[r2SCAN+U] CoF3 (space group No. 20): unit cell volume = 181.1 Å³, number of atoms in the cell = 16
[DFT (r2SCAN)] CoNi4Ir2 (space group No. 12): unit cell volume (Z = 2) = 165.8 Å³, volume per atom = 11.84 Å³
[r2SCAN+rVV10] La4GeSbS2 (space group No. 10): unit cell volume = 232.8 Å³, number of atoms in the cell = 8, volume per atom = 29.10 Å³
[PET-MAD-S 1.6 (machine-learned potential)] anatase (TiO2): unit cell volume (12 atoms) = 136.1 Å³